Formula, Symmetry, Theory, Remark, Result
FeNiB, "Fmmm, orthorhombic", DFT-PBEsol, -, total spin moment per formula unit 1.69 μB
BiNbO4, Cmc21, DFT (r2SCAN), -, net moment 0.00 μB per formula unit
EuSn2O2(OH)2, P21, r2SCAN+rVV10, -, total spin moment 0.00 μB per formula unit
K2Cr(BO3)2, "R-3m, rhombohedral", r2SCAN+rVV10, the magnetic order is undecided, net moment per formula unit 2.00 μB
Cs2Ag2TiS4, P42/mcm, r2SCAN+rVV10, -, total spin moment 0.00 μB/formula unit
Be9B2C2, "P4/mmm, tetragonal", r2SCAN+rVV10, -, magnetic moment 0.00 μB/formula unit
Ni7AlP, "Pmmm, orthorhombic", DFT (r2SCAN), the magnetic order is undecided, magnetic moment per formula unit 0.00 μB
Y6NiI10, "P-1, triclinic", r2SCAN+rVV10, -, net magnetic moment 0.00 μB per formula unit
CaGa2I4, Cmmm, r2SCAN+rVV10, -, magnetic moment 0.00 μB per formula unit
CsNpO2(CO3), "P6_3/mmc, hexagonal", DFT (r2SCAN), -, total spin moment per formula unit 0.00 μB
LaCo2AlO5, "P3, trigonal", r2SCAN+U, -, net moment 0.00 μB per formula unit
Fe5Co4Mn, "P4/mmm, tetragonal", DFT-PBEsol, another spin order may be lower, net moment 20.94 μB per formula unit
TlCaTiBr6, "C2/c, monoclinic", r2SCAN+U+rVV10, -, net magnetic moment 1.00 μB/formula unit
ZrV2O6, "Aea2, orthorhombic", r2SCAN+U, the magnetic order is undecided, magnetic moment per formula unit 2.00 μB
NbCoRuIr, "Pmmm, orthorhombic", DFT (r2SCAN), -, magnetic moment 0.00 μB per formula unit
RuCoPtRh, "P4mm, tetragonal", WC, doubtful; another spin order may be lower, net magnetic moment 1.54 μB per formula unit
BaRhWO6, "P312, trigonal", WC, another spin order may be lower, magnetic moment 0.99 μB per formula unit
InAlI4, I-42m, HSE06+D3, -, magnetic moment 0.00 μB per formula unit
VMnCo4Si2, "R-3m, rhombohedral", DFT (r2SCAN), -, total magnetic moment 8.0 μB/formula unit
KSrNbTcO6, "P4mm, tetragonal", DFT (r2SCAN), -, total spin moment 0.00 μB/formula unit
C40 TaSi2, P6422, DFT (r2SCAN), -, magnetic moment per formula unit 0.00 μB
Y3C2, "R-3c, rhombohedral", DFT (r2SCAN), -, net magnetic moment 0.79 μB per formula unit
Hf2MoSe6, "C2/m, monoclinic", rev-vdW-DF2, another spin order may be lower, magnetic moment 0.94 μB/formula unit
Ba2PdPt, Pmma, DFT (r2SCAN), -, net magnetic moment per formula unit 0.00 μB
monoclinic scandium oxyfluoride, -, DFT (r2SCAN), -, total magnetic moment 0.00 μB/formula unit
ScAuCo4, "F-43m, cubic", r2SCAN+rVV10, -, magnetic moment per formula unit 6.33 μB
BeSi2C2, "P3m1, trigonal", DFT (r2SCAN), -, magnetic moment 0.00 μB/formula unit
HfTaTi2O8, "Pmmm, orthorhombic", DFT-PBEsol, another spin order may be lower, magnetic moment 0.59 μB per formula unit
CsMn4AsSe3, "Amm2, orthorhombic", DFT (r2SCAN), -, total magnetic moment 0.00 μB/formula unit
BiSb (bismuth antimonide), "R-3m, rhombohedral", r2SCAN+rVV10, -, total magnetic moment 0.00 μB/formula unit
Pb2PtO6, "Pmn2_1, orthorhombic", DFT (r2SCAN), -, total magnetic moment per formula unit 0.00 μB
MnCoPtNi, Pmmm, DFT-PBEsol, another spin order may be lower, magnetic moment 4.19 μB/formula unit